DFT results

r²SCAN run on MnPtSi [P-6m2] finished: principal component of the electric field gradient at the manganese site = -0.36 ×10²¹ V/m², Mn-site field-gradient asymmetry parameter = 0.00, abs(C_Q) for Mn = 2.89 MHz, highest nuclear quadrupole resonance frequency of manganese = 0.867 MHz, principal component of the electric field gradient at the silicon site = 4.79 ×10²¹ V/m², Si-site field-gradient asymmetry parameter = 0.00
r²SCAN run on NiPt9Zn2 [P4/mmm] finished: principal component of the electric field gradient at the nickel site = 4.35 ×10²¹ V/m², Ni-site field-gradient asymmetry parameter = 0.00, abs(C_Q) for Ni = 17.0 MHz, highest nuclear quadrupole resonance frequency of nickel = 8.51 MHz, principal component of the electric field gradient at the zinc site = -0.09 ×10²¹ V/m², Zn-site field-gradient asymmetry parameter = 0.00
r²SCAN run on MgAg3Zn2 [P4/mmm] finished: principal component of the electric field gradient at the magnesium site = 0.06 ×10²¹ V/m², Mg-site field-gradient asymmetry parameter = 0.00, abs(C_Q) for Mg = 0.270 MHz, highest nuclear quadrupole resonance frequency of magnesium = 0.081 MHz, principal component of the electric field gradient at the zinc site = -0.17 ×10²¹ V/m², Zn-site field-gradient asymmetry parameter = 0.00
r²SCAN run on ScAuZn3 [Imm2] finished: principal component of the electric field gradient at the scandium site = -2.90 ×10²¹ V/m², Sc-site field-gradient asymmetry parameter = 0.45, abs(C_Q) for Sc = 15.4 MHz, highest nuclear quadrupole resonance frequency of scandium = 3.24 MHz